Calculated properties

When Li₂Tl₂NpTe₄ (#12) is calculated with r2SCAN+rVV10, the minimum lithium–tellurium bond distance d_min is 2.74 Å, the minimum neptunium–tellurium bond distance d_min is 3.07 Å and the minimum thallium–tellurium bond distance d_min is 3.46 Å.